[r2SCAN] MoHfSi (101) (Pnma), outermost layer HfSi, subsurface Hf: E_surf = 2.5 J m-2
[r2SCAN] calcium acetylide-III (10-1): E_surf = 0.5 J m-2
[r2SCAN] InCu₂Ho₂ (201) (P4/mbm), outermost layer Cu, subsurface Ho: E_surf = 1.2 J m-2
[r2SCAN+rVV10] Mn₂Cr₃ (215) (I4/mmm): E_surf = 2.6 J m-2
[r2SCAN+rVV10] ordered CdSb₀.₇₅As₀.₂₅ (010) (P2₁): E_surf = 0.6 J m-2
[r2SCAN] ordered In₀.₂₅Al₀.₇₅N (120) (Pmn2₁): E_surf = 2.1 J m-2
[r2SCAN+rVV10] SiB₆CP₆ (01-15) (R3m) (remark: may be polar): E_surf = 2.5 J m-2
[r2SCAN] Ti₄C₃N (01-12) (R-3m), outermost layer half a plane of C, subsurface 2 Ti: E_surf = 3.2 J m-2
[r2SCAN+rVV10] SnBa₂S₄ (010) (P2₁/c), outermost layer S, subsurface S: E_surf = 0.5 J m-2
[r2SCAN+rVV10] Sr₃Te₂Se (10-10) (P-3m1), outermost layer half a plane of SrSe, subsurface SrTe: E_surf = 0.9 J m-2
[r2SCAN] Ti₈Hg₆PbSrO₂₄ (21-31) (R-3): E_surf = 1.0 J m-2
[r2SCAN] cubic spinel zinc indate (111), outermost layer half a plane of In, subsurface Zn: E_surf = 1.6 J m-2
[r2SCAN] stannite CdCu₂SiTe₄ (103) (I-42m): E_surf = 0.4 J m-2
[r2SCAN] BaSbF₅ (100) (Pbcm), outermost layer 2 F, subsurface Sb: E_surf = 0.3 J m-2
[r2SCAN] ordered AlAs₀.₅P₀.₅ (102) (I-42d), outermost layer Al₂AsP, subsurface Al₂AsP: E_surf = 0.9 J m-2
[r2SCAN] TiTa2Co9 (P4/mmm), (113) surface: E_surf = 2.5 J m-2
[r2SCAN+rVV10] fluorosulfonyl azide (001) (Cc): E_surf = 0.2 J m-2
[r2SCAN+SOC] Zn₄PdPt (100) (C2/m), 12.2 Å slab (remark: doubtful: it includes the strain energy of another functional's geometry): E_surf = 1.0 J m-2
[PBEsol] PdY₂ (012) (Pnma): E_surf = 1.2 J m-2
[r2SCAN] KNaW2O6 (P4/mmm), (001) surface: E_surf = 1.1 J m-2
[r2SCAN] Sn₂Ga₃InBe₂As₈ (10-1) (P2) (remark: may be polar): E_surf = 0.9 J m-2
[r2SCAN] hexagonal manganese(II) telluride (10-10): E_surf = 0.4 J m-2
[PET-OMat-S (machine-learned potential)] CuAg₉ (110) (Pmmm), 6.9 Å slab: E_surf = 0.7 J m-2
[r2SCAN+rVV10] In₂MgSe₂S₂ (0001) (R-3m), outermost layer Se, subsurface In: E_surf = 0.1 J m-2